First-principles data

GaAlN2 (R-3m)
functional: PET-MAD-S 1.6 (machine-learned potential)
unit cell volume (hexagonal axes): 105.4 Å³
number of atoms in the cell: 12

Hf3NbO8 (Amm2)
functional: CHGNet 0.3.0 (machine-learned potential)
unit cell volume (24 atoms): 269.8 Å³

Sr2ThSi4O12 (P4/nbm)
functional: GGA-PBEsol
unit cell volume (Z = 2): 519.5 Å³
volume per atom: 13.67 Å³

Nb5Ru6Sb (Immm)
functional: r²SCAN
unit cell volume: 380.4 Å³
number of atoms in the cell: 24

calcium titanium oxide (P4/mbm)
functional: r²SCAN
unit cell volume: 112.7 Å³
number of formula units Z: 2

SiSSe (P2221)
functional: rev-vdW-DF2
unit cell volume: 138.0 Å³
number of atoms in the cell: 6

AuInGa2O6 (I4/mcm)
functional: r²SCAN
unit cell volume: 438.4 Å³
number of formula units Z: 4

Ni13CoIr2 (P4/mmm)
functional: r²SCAN
unit cell volume: 179.0 Å³
number of atoms in the cell: 16

platinum silicide (P2_13)
functional: PET-OMat-S (machine-learned potential)
unit cell volume: 122.9 Å³
number of formula units Z: 4

Ca5OTe4 (I4/mmm)
functional: GGA-PBEsol
unit cell volume (Z = 2): 566.9 Å³

SnAs3 (Pmm2)
functional: GGA-PBEsol
unit cell volume (4 atoms): 88.56 Å³
volume per atom: 22.14 Å³

Y2Mn3Sb3O14 (C2/m)
functional: r2SCAN+U
unit cell volume: 529.8 Å³
number of atoms in the cell: 44

WRuCo2 (P4/mmm)
functional: r²SCAN
unit cell volume (4 atoms): 49.05 Å³

Ti6NbMoC4 (R3m)
functional: r²SCAN
unit cell volume (hexagonal axes): 473.2 Å³
number of formula units Z: 3
volume per atom: 13.14 Å³

Nb3ZrO8 (Cmmm)
functional: GGA-PBEsol
unit cell volume (Z = 2): 246.4 Å³

LaPO4 (P21/c)
functional: B3LYP
unit cell volume (24 atoms): 318.0 Å³

K2SnSe3 (P-1)
functional: r²SCAN
unit cell volume (12 atoms): 406.7 Å³

BaSrZrTiO6 (F-43m)
functional: GGA-PBEsol
unit cell volume: 529.0 Å³
number of formula units Z: 4

rocksalt lutetium monoselenide
functional: vdW-DF-cx
unit cell volume (8 atoms): 174.9 Å³
volume per atom: 21.86 Å³

PtAlGe (F-43m)
functional: GGA-PBEsol
unit cell volume: 207.5 Å³
number of atoms in the cell: 12

germanium (P4_32_12)
functional: GFN1-xTB (tight binding)
unit cell volume: 268.6 Å³
number of atoms in the cell: 12
volume per atom: 22.38 Å³

Cs3MgH5 (I4/mcm)
functional: r²SCAN
unit cell volume: 884.2 Å³
number of atoms in the cell: 36

ordered MoSe0.25Te1.75 (P3m1)
functional: vdW-DF2
unit cell volume (12 atoms): 355.5 Å³

RuVO5 (Pmm2)
functional: r2SCAN+rVV10
unit cell volume: 169.1 Å³
number of formula units Z: 2

ordered Sn0.125Si0.375Ge0.5 (P3m1)
functional: HSE
unit cell volume: 185.0 Å³
number of atoms in the cell: 8

Nb2CuC MAX phase
functional: r²SCAN
unit cell volume: 111.7 Å³
number of atoms in the cell: 8

sodium hexafluoroferrate(III) (P2_1/c)
functional: r²SCAN
unit cell volume (Z = 2): 246.2 Å³
volume per atom: 12.31 Å³

delafossite ScCuO2 (R-3m)
functional: HISS
unit cell volume (hexagonal axes): 152.5 Å³
number of formula units Z: 3
volume per atom: 12.71 Å³

W3Ta8Mo (Immm)
functional: GGA-PBEsol
unit cell volume: 404.4 Å³
number of formula units Z: 2

Sn2CGe (Pmc2_1)
functional: PET-MAD-S 1.6 (machine-learned potential)
unit cell volume (Z = 2): 173.3 Å³

CsRbGa2O4 (I-4)
functional: r²SCAN
unit cell volume: 273.0 Å³
number of formula units Z: 2
volume per atom: 17.06 Å³

lead fluorochloride (F-43m)
functional: r²SCAN
unit cell volume (12 atoms): 280.9 Å³